{"compound": "RbCeBr3", "space_group": "Pnma", "method": "r²SCAN+U", "volume of the unit cell (Z = 4) [Å³]": 693.2}
{"compound": "trigonal Al₂BN₃", "space_group": "P3m1", "method": "GGA-PBEsol", "volume of the unit cell (12 atoms) [Å³]": 107.9, "volume per atom [Å³]": 8.989}